Q: What does r²SCAN+U give for Mo2VO6 (P4_2/mnm, No. 136)?
A: The energy above the hull (EAH) is 14 meV per atom, the Fermi-level density of states is 0.20 per eV per atom, the bare Sommerfeld coefficient is 4.14 mJ/(mol K²) and the mass per unit volume is 5.70 g cm⁻³.

Task: estimate the r2SCAN result for ZnAu5Cu2 (I4/mmm, No. 139).
Answer: energy above the hull (EAH) 37 meV per atom, cohesive energy (E_coh) 3.36 eV per atom, Fermi-level density of states 0.29 per eV per atom, bare Sommerfeld coefficient 5.44 mJ/(mol K²), mass per unit volume 15.56 g cm⁻³ and formation enthalpy with spin-orbit coupling -0.076 eV per atom

Task: estimate the PBEsol+DMFT result for ruthenium sesquisilicide (Ru2Si3) (I4/mmm, No. 139) (using the Ru2Al3 cell parameters).
Answer: Sommerfeld parameter γ 14.085 mJ/(mol K²)

Q: What does r²SCAN+rVV10 give for amorphous In-doped ZnO (21 cation % In) (remark: a learned potential made the glass)?
A: The phonon contribution to the entropy at 300 K is 2.84 k_B per atom and the zero point energy EZP is 57.3 meV per atom.

Task: estimate the r2SCAN result for RhBiTe (P2_1/c, No. 14).
Answer: energy above the hull (EAH) 6 meV per atom, cohesive energy (E_coh) 3.74 eV per atom, Fermi-level density of states 0.23 per eV per atom, bare Sommerfeld coefficient 1.62 mJ/(mol K²), mass per unit volume 9.93 g cm⁻³ and formation enthalpy with spin-orbit coupling -0.378 eV per atom
Experimentally, RhBiTe (pyrite type) has a density of 10.61 g/cm³ (298 K, X-ray density).

Task: estimate the r2SCAN result for Mn2GaV2Se8 (Imm2).
Answer: energy above the hull (EAH) 6 meV per atom, cohesive energy (E_coh) 3.82 eV per atom, Fermi-level density of states 0.24 per eV per atom, bare Sommerfeld coefficient 7.3 mJ/(mol K²) and mass per unit volume 5.30 g cm⁻³

Task: estimate the r2SCAN result for RhRuNi2 (Cm, No. 8).
Answer: energy above the hull (EAH) 94 meV per atom, cohesive energy (E_coh) 5.17 eV per atom, Fermi-level density of states 1.02 per eV per atom, bare Sommerfeld coefficient 9.64 mJ/(mol K²) and mass per unit volume 11.01 g cm⁻³

Task: estimate the r2SCAN result for GaZnAg4 (Pnma, No. 62).
Answer: energy above the hull (EAH) 0.0 meV per atom, cohesive energy (E_coh) 2.67 eV per atom, Fermi-level density of states 0.22 per eV per atom, bare Sommerfeld coefficient 3.12 mJ/(mol K²) and mass per unit volume 9.55 g cm⁻³

Q: What does r2SCAN give for Ag3K4F10 (I4/mmm, No. 139)?
A: The energy above the hull (EAH) is 13 meV per atom, the cohesive energy (E_coh) is 3.36 eV per atom, the Fermi-level density of states is 0.24 per eV per atom, the bare Sommerfeld coefficient is 9.5 mJ/(mol K²) and the mass per unit volume is 3.93 g cm⁻³.

Task: estimate the r2SCAN result for Ga8Cu3La3 (Immm, No. 71).
Answer: energy above the hull (EAH) 100 meV per atom, cohesive energy (E_coh) 3.81 eV per atom, Fermi-level density of states 0.21 per eV per atom, bare Sommerfeld coefficient 7.0 mJ/(mol K²) and mass per unit volume 7.25 g cm⁻³

Task: estimate the r2SCAN result for Heusler TiFe2Si.
Answer: vibrational entropy at 50 K 1.2 J/(mol K), vibrational entropy at 100 K 10.8 J/(mol K), vibrational entropy at 200 K 45.2 J/(mol K), vibrational entropy at 298 K 75.6 J/(mol K), vibrational entropy at 600 K 139.2 J/(mol K) and vibrational entropy at 1000 K 188.8 J/(mol K)

Q: What does r2SCAN give for Au2Ag3La2 (C2/m, No. 12)?
A: The energy above the hull (EAH) is 7 meV per atom, the cohesive energy (E_coh) is 3.87 eV per atom, the Fermi-level density of states is 0.57 per eV per atom, the bare Sommerfeld coefficient is 9.45 mJ/(mol K²), the mass per unit volume is 10.13 g cm⁻³ and the formation enthalpy with spin-orbit coupling is -0.548 eV per atom.

Task: estimate the r2SCAN result for Cu10BaP4 (C2/m, No. 12).
Answer: energy above the hull (EAH) 28 meV per atom, cohesive energy (E_coh) 3.91 eV per atom, Fermi-level density of states 0.23 per eV per atom, bare Sommerfeld coefficient 8.2 mJ/(mol K²) and mass per unit volume 6.96 g cm⁻³

Task: estimate the PBEsol+DMFT result for Sc2V3Cu (R-3m).
Answer: Sommerfeld parameter γ 22.770 mJ/(mol K²)

Q: What does PBEsol+DMFT give for corundum-type titanium(III) oxide (Ti2O3) (R-3c, No. 167) (uniaxially strained by +1.5% along [1-100])?
A: The Sommerfeld parameter γ is 6.265 mJ/(mol K²).

Q: What does r2SCAN give for Y8Si5As (I-4, No. 82)?
A: The energy above the hull (EAH) is 27 meV per atom, the cohesive energy (E_coh) is 5.16 eV per atom, the Fermi-level density of states is 0.76 per eV per atom, the bare Sommerfeld coefficient is 25.2 mJ/(mol K²) and the mass per unit volume is 4.55 g cm⁻³.

Q: What does r²SCAN+rVV10 give for a-Ge–P–Te–S (5 at.% Ge, 15 at.% P, 45 at.% Te and 35 at.% S) (remark: a learned potential made the glass; the alloy has partly unmixed)?
A: The phonon contribution to the entropy at 300 K is 4.76 k_B per atom and the zero point energy EZP is 32.8 meV per atom.

Task: estimate the r2SCAN result for RuBaN3 (Cmcm, No. 63).
Answer: energy above the hull (EAH) 61 meV per atom, cohesive energy (E_coh) 4.89 eV per atom, Fermi-level density of states 0.30 per eV per atom, bare Sommerfeld coefficient 3.60 mJ/(mol K²) and mass per unit volume 5.82 g cm⁻³

Task: estimate the r²SCAN+rVV10, quasi-harmonic to first order, at constant pressure, with the electrons' part, if any result for ZnLi4P2 (R3m, No. 160).
Answer: Cp(300 K) from r2SCAN 153.3 J/(mol K)

Task: estimate the r2SCAN result for BiSnPd4Mg2 (R-3m, No. 166).
Answer: energy above the hull (EAH) 43 meV per atom, cohesive energy (E_coh) 3.73 eV per atom, Fermi-level density of states 0.33 per eV per atom, bare Sommerfeld coefficient 6.16 mJ/(mol K²), mass per unit volume 9.48 g cm⁻³ and formation enthalpy with spin-orbit coupling -0.527 eV per atom

Q: What does r2SCAN give for LaYCo2Ge2C (Cm)?
A: The energy above the hull (EAH) is 23 meV per atom, the cohesive energy (E_coh) is 5.27 eV per atom, the Fermi-level density of states is 0.47 per eV per atom, the bare Sommerfeld coefficient is 7.84 mJ/(mol K²) and the mass per unit volume is 6.92 g cm⁻³.

Task: estimate the r²SCAN+U result for AgNiAuO4 (Imma).
Answer: vibrational entropy at 50 K 17.5 J/(mol K), vibrational entropy at 100 K 49.0 J/(mol K), vibrational entropy at 200 K 111.3 J/(mol K), vibrational entropy at 298 K 163.1 J/(mol K), vibrational entropy at 600 K 271.6 J/(mol K) and vibrational entropy at 1000 K 357.7 J/(mol K)

Task: estimate the PBEsol+DMFT result for Rh2Ni (Pmmn).
Answer: Sommerfeld parameter γ 21.186 mJ/(mol K²)

Q: What does r²SCAN+rVV10 give for ordered BaMg0.5Zn0.5Sb2 (I-4m2, No. 119)?
A: The energy above the hull (EAH) is 4 meV per atom, the cohesive energy (E_coh) is 3.23 eV per atom, the Fermi-level density of states is 0.12 per eV per atom, the bare Sommerfeld coefficient is 1.16 mJ/(mol K²), the mass per unit volume is 5.74 g cm⁻³ and the formation enthalpy with spin-orbit coupling is -0.845 eV per atom.